BaRuZn2In [P4/mmm] / r2SCAN / atomic volume: 24.9 Å³ per atom
NbMoCu2Al4 [P-4m2, #115] / HSE12s / theoretical energy gap: 0.00 eV
Ca3Pt2Zn4 [C2/m, #12] / r2SCAN / ε′(633 nm): -7.0 / imaginary permittivity ε″ at 633 nm: 13
3R-molybdenum ditelluride, conduction-band electrons / r²SCAN + SOC (remark: The undoped crystal's own electrons and holes change the coefficient by 10 μV/K or more up to 10¹⁹ per cm³ at 900 K, and the second set's often at heavier doping and lower temperature too. Those values hang on the gap, and on giving electrons and holes the same relaxation time. r2SCAN usually makes a gap too narrow. HSE06 gives these bands a gap of 1.18 eV) / thermoelectric power (TEP) at 900 K with doping of 1e+18 per cubic centimetre: -310 μV/K / thermoelectric power (TEP) at 900 K with doping of 1e+19 per cubic centimetre: -549 μV/K / thermoelectric power (TEP) at 900 K with doping of 1e+20 per cubic centimetre: -378 μV/K / thermoelectric power (TEP) at 900 K with doping of 1e+21 per cubic centimetre: -187 μV/K
Ba2GaGeN [P21/m, #11] / r²SCAN+rVV10 / rms displacement of Ge along the a axis at 298 K: 0.099 angstrom / Ge rms displacement from equilibrium along b, ⟨u_b²⟩^(1/2), at 298 K: 0.088 angstrom / root mean square atomic displacement (Ge, ∥ c, 298 K): 0.126 angstrom / rms displacement of N along the a axis at 298 K: 0.097 angstrom / N rms displacement from equilibrium along b, ⟨u_b²⟩^(1/2), at 298 K: 0.115 angstrom / root mean square atomic displacement (N, ∥ c, 298 K): 0.128 angstrom
Ba6AsP3 [R3, #146], conduction-band electrons / HSE06 + SOC / thermoelectric power (TEP) at 300 K with doping of 1e+18 per cubic centimetre: -333 μV/K / thermoelectric power (TEP) at 300 K with doping of 1e+19 per cubic centimetre: -152 μV/K / thermoelectric power (TEP) at 300 K with doping of 1e+20 per cubic centimetre: -42 μV/K
GdIrAl2 [Cmcm, #63] / r2SCAN / atomic volume: 19.3 Å³ per atom
Ca3ZnGa2 [P4/mmm, #123] / r2SCAN / theoretical energy gap: 0.00 eV
CuInSiS4 [I-4] / HSE06 / theoretical energy gap: 2.72 eV
Sr2Ag2AsPO8 [Amm2, #38], under uniaxial strain of -1% in the [010] direction / r2SCAN / cell parameter a: 7.217 angstrom / b lattice parameter: 5.923 angstrom / lattice parameter c: 9.543 angstrom / mass density: 5.087 g/cm3 / mean NN distance: 1.846 angstrom / minimum first-shell coordination distance d_min of Ag: 2.315 angstrom
V2FeGa [F-43m] / r2SCAN / D(E_F): 0.12 per eV per atom
C5H7ClNO4PZn [P21/c] / r²SCAN+rVV10 / theoretical energy gap: 3.73 eV